Simulation summary

crystal; symmetry; case; functional; remark; result
Ca3Ga2Ge4O14; C2; free holes; r²SCAN+SOC; The holes are so heavy that they may hop rather than move in bands, which the calculation assumes; "largest ratio of power factor to scattering time at 300 K 6.1 ×10¹⁰ W/(m K² s); largest ratio of power factor to scattering time at 600 K 4.9 ×10¹⁰ W/(m K² s); largest ratio of power factor to scattering time at 900 K 5.0 ×10¹⁰ W/(m K² s)"
LaNi2Ge; P63/mmc; -; r2SCAN meta-GGA; -; "400–700 nm absorption cross section per volume of a sphere in water in the small-particle limit 21 μm²/μm³; 700–1350 nm absorption cross section per volume of a sphere in water in the small-particle limit 6.9 μm²/μm³"
Nb8Au; I4/mmm; -; r2SCAN meta-GGA; -; lowest Γ-point phonon frequency excluding acoustic modes (imaginary reported as negative) 99.01 1/cm
La2AgScTe5; Cmc21; -; HSE06 hybrid DFT; -; calculated bandgap energy 0.7 eV
ZrNiAs; P63/mmc; -; r2SCAN meta-GGA; -; "mean Bader charge on zirconium atoms 1.67 e; mean Bader charge on nickel atoms -0.55 e; mean Bader charge on arsenic atoms -1.12 e"
HfTiAg2; P4mm; -; r2SCAN meta-GGA; -; volume per atom 18 Å^3/atom
wurtzite ZnTe; P63mc; Al on Zn's site, in the growth that favours it most; r²SCAN+rVV10 with HSE06 band edges; -; "formation energy at the VBM for charge state +1 -0.77 eV; formation energy at the VBM for charge state 0 1.54 eV; formation energy at the VBM for charge state -1 3.33 eV"
GeP2; Pbam; O on P's site, site 4h at 0.05 0.9 0.5; r²SCAN+rVV10 with HSE06 band edges; further charges may be stable; "0–0 transition energy for hole capture starting from charge state -1 0.88 eV; reorganization energy for hole capture by the q = -1 defect 0.22 eV; mean energy of the phonons coupled to hole capture by a centre of charge -1 29 meV; lower-bound Huang-Rhys factor for capture of a hole by the defect with charge -1 7.7; ΔEb (classical, nonradiative hole capture, q = -1) 0.48 eV; emission maximum assuming radiative hole capture by a center of charge -1 0.65 eV"